According to rev-vdW-DF2, Lu2Se2S (space group R-3m) has a volume of the conventional unit cell (hexagonal axes) of 380.2 Å³ and a number of formula units Z of 3.
According to DFT-r2SCAN, Ti₂SiGeO₈ (space group I-4m2, #119) has a volume of the conventional unit cell of 241.8 Å³ and a number of formula units Z of 2.